We ran r²SCAN shifted to the HSE06 gap on Sr$_3$ZnGe$_2$O$_8$ (space group #164) and found that its refractive index in the long-wavelength limit is 1.81, its high-frequency relative permittivity is 3.27, its refractive index at a wavelength of 589 nm is 1.83, its optical birefringence (λ → ∞) is 0.059, its birefringence at a wavelength of 589 nm is 0.061 and its Abbe no. is 47. We ran r²SCAN shifted to the HSE06 gap on RbLiSeO$_3$·2H$_2$O (space group #1) and found that its refractive index in the long-wavelength limit is 1.58, its high-frequency relative permittivity is 2.50, its refractive index at a wavelength of 589 nm is 1.60, its optical birefringence (λ → ∞) is 0.064, its birefringence at a wavelength of 589 nm is 0.069 and its Abbe no. is 48. When yttrium scandium iodide (YScI$_6$) (space group #5) is calculated with r²SCAN shifted to the HSE06 gap + spin-orbit coupling, the refractive index in the long-wavelength limit is 2.14, the high-frequency relative permittivity is 4.60, the refractive index at a wavelength of 589 nm is 2.27, the optical birefringence (λ → ∞) is 0.050, the birefringence at a wavelength of 589 nm is 0.074 and the Abbe no. is 10. We ran r²SCAN shifted to the HSE06 gap on CaOs2O6 (space group P-31m) and found that its refractive index in the long-wavelength limit is 2.46, its high-frequency relative permittivity is 6.03, its refractive index at a wavelength of 589 nm is 2.80, its optical birefringence (λ → ∞) is 0.491, its birefringence at a wavelength of 589 nm is 0.741 and its direct-transition absorption onset at α = 1 × 10⁴ cm⁻¹ is 2.70 eV. When rubidium thallium zinc fluoride (Rb$_2$TlZn$_2$F$_7$) (space group #139) is calculated with r²SCAN shifted to the HSE06 gap, the refractive index in the long-wavelength limit is 1.62, the high-frequency relative permittivity is 2.63, the refractive index at a wavelength of 589 nm is 1.64, the optical birefringence (λ → ∞) is 0.003, the birefringence at a wavelength of 589 nm is 0.004 and the Abbe no. is 48. We ran r²SCAN shifted to the HSE06 gap on gadolinium niobium oxide (Gd$_3$NbO$_7$) (space group #62) and found that its refractive index in the long-wavelength limit is 2.09, its high-frequency relative permittivity is 4.35, its refractive index at a wavelength of 589 nm is 2.13, its optical birefringence (λ → ∞) is 0.056, its birefringence at a wavelength of 589 nm is 0.063 and its Abbe no. is 33. We ran r²SCAN+rVV10 shifted to the HSE06 gap on Cs$_5$IBr$_4$ (space group #139) and found that its refractive index in the long-wavelength limit is 1.64, its high-frequency relative permittivity is 2.68, its refractive index at a wavelength of 589 nm is 1.67, its optical birefringence (λ → ∞) is 0.000, its birefringence at a wavelength of 589 nm is 0.000 and its Abbe no. is 34. We ran r²SCAN shifted to the HSE06 gap on RbYSiO4 (space group P21/m) and found that its refractive index in the long-wavelength limit is 1.66, its high-frequency relative permittivity is 2.77, its refractive index at a wavelength of 589 nm is 1.68, its optical birefringence (λ → ∞) is 0.040, its birefringence at a wavelength of 589 nm is 0.041 and its Abbe no. is 59. We ran r²SCAN+rVV10 shifted to the HSE06 gap on rubidium gold neptunium selenide (RbAuNpSe$_3$) (space group #63) and found that its refractive index in the long-wavelength limit is 2.68, its high-frequency relative permittivity is 7.21, its refractive index at a wavelength of 589 nm is 2.91, its optical birefringence (λ → ∞) is 0.450, its birefringence at a wavelength of 589 nm is 0.849 and its direct-transition absorption onset at α = 1 × 10⁴ cm⁻¹ is 1.72 eV. We ran r²SCAN+rVV10 shifted to the HSE06 gap on K$_2$HfSeS$_2$ (space group #63) and found that its refractive index in the long-wavelength limit is 2.14, its high-frequency relative permittivity is 4.58, its refractive index at a wavelength of 589 nm is 2.28, its optical birefringence (λ → ∞) is 0.143, its birefringence at a wavelength of 589 nm is 0.248 and its direct-transition absorption onset at α = 1 × 10⁴ cm⁻¹ is 2.60 eV. When Bi2InTaO7 (space group Imma) is calculated with r²SCAN shifted to the HSE06 gap, the refractive index in the long-wavelength limit is 2.37, the high-frequency relative permittivity is 5.61, the refractive index at a wavelength of 589 nm is 2.47, the optical birefringence (λ → ∞) is 0.040, the birefringence at a wavelength of 589 nm is 0.056 and the Abbe no. is 17. When chromium titanium oxide (Cr$_2$Ti$_2$O$_7$) (space group #12) is calculated with r²SCAN+U shifted to the HSE06 gap, the refractive index in the long-wavelength limit is 2.09, the high-frequency relative permittivity is 4.38, the refractive index at a wavelength of 589 nm is 2.15, the optical birefringence (λ → ∞) is 0.122, the birefringence at a wavelength of 589 nm is 0.130 and the Abbe no. is 25.